r2SCAN+rVV10 run on orthorhombic LiBaPuSe3 (space group Cmcm, No. 63) finished: energy above the convex hull = 0.0 meV/atom, cohesion energy = 4.59 eV atom⁻¹, volumetric mass density = 6.37 g/cm³, SOC-corrected formation energy = -1.970 eV atom⁻¹
r2SCAN+rVV10 run on orthorhombic CdAl4S7 (space group Pmn21, No. 31) finished: energy above the convex hull = 89 meV/atom, cohesion energy = 4.26 eV atom⁻¹, volumetric mass density = 2.46 g/cm³
r2SCAN run on orthorhombic Sr7SiN6 (space group Pbcn, No. 60) finished: energy above the convex hull = 0.0 meV/atom, cohesion energy = 4.21 eV atom⁻¹, volumetric mass density = 4.70 g/cm³
r2SCAN run on tetragonal EuBi(PO4)2 (space group I-4m2, No. 119) finished: energy above the convex hull = 17 meV/atom, cohesion energy = 5.34 eV atom⁻¹, volumetric mass density = 5.93 g/cm³, SOC-corrected formation energy = -2.469 eV atom⁻¹
r2SCAN+rVV10 run on SiP2S6 (space group R3) finished: energy above the convex hull = 41 meV/atom, cohesion energy = 3.73 eV atom⁻¹, volumetric mass density = 2.54 g/cm³
r2SCAN run on trigonal La3Ga3Al2SnO14 (space group P321, No. 150) finished: energy above the convex hull = 17 meV/atom, cohesion energy = 5.98 eV atom⁻¹, volumetric mass density = 5.62 g/cm³, SOC-corrected formation energy = -2.908 eV atom⁻¹
r2SCAN+rVV10 run on monoclinic Rb3NdBi2S6 (space group C2/m, No. 12) (remark: 4f levels left out) finished: energy above the convex hull = 0.0 meV/atom, volumetric mass density = 4.89 g/cm³
r2SCAN run on triclinic La2Sb2O7 (space group P1, No. 1) finished: energy above the convex hull = 76 meV/atom, cohesion energy = 5.53 eV atom⁻¹, volumetric mass density = 6.33 g/cm³, SOC-corrected formation energy = -2.536 eV atom⁻¹
r2SCAN+rVV10 run on monoclinic K3YAc2S6 (space group C2/m, No. 12) finished: energy above the convex hull = 16 meV/atom, cohesion energy = 4.95 eV atom⁻¹, volumetric mass density = 4.07 g/cm³, SOC-corrected formation energy = -2.180 eV atom⁻¹
r2SCAN+U run on monoclinic Cu2NiF9 (space group C2, No. 5) finished: energy above the convex hull = 58 meV/atom, volumetric mass density = 3.79 g/cm³
r2SCAN+rVV10 run on tetragonal Rb3RhCl7 (space group P4/mbm, No. 127) finished: energy above the convex hull = 44 meV/atom, cohesion energy = 3.22 eV atom⁻¹, volumetric mass density = 3.23 g/cm³
r2SCAN+U+rVV10 run on KNiRuCl6 (space group P312) finished: energy above the convex hull = 35 meV/atom, volumetric mass density = 3.01 g/cm³
r2SCAN+rVV10 run on orthorhombic C5H10ClNO (space group P212121, No. 19) finished: energy above the convex hull = 140 meV/atom, cohesion energy = 4.28 eV atom⁻¹, volumetric mass density = 1.38 g/cm³
r2SCAN+rVV10 run on monoclinic C17H20Br2O (space group P21, No. 4) finished: energy above the convex hull = 120 meV/atom, cohesion energy = 4.72 eV atom⁻¹, volumetric mass density = 1.72 g/cm³
r2SCAN+U run on orthorhombic Bi6FeTi4O18 (space group Fmm2, No. 42) finished: energy above the convex hull = 49 meV/atom, volumetric mass density = 7.68 g/cm³, SOC-corrected formation energy = -2.071 eV atom⁻¹
r2SCAN run on KHgScF6 (space group P-31c) finished: energy above the convex hull = 54 meV/atom, cohesion energy = 4.26 eV atom⁻¹, volumetric mass density = 4.18 g/cm³, SOC-corrected formation energy = -3.078 eV atom⁻¹